magnesium zinc oxide MgZn<sub>7</sub>O<sub>8</sub> (P3m1), N<sub>O</sub> center, on the 1b lattice site, (x, y, z) = (1/3, 2/3, 0.88) by r2SCAN with HSE06 band edges (remark: further charges may be stable) -> trap level E<sub>t</sub> − E<sub>v</sub> (0/-) 1.72 eV, trap depth E<sub>c</sub> − E<sub>t</sub> (0/-) 1.10 eV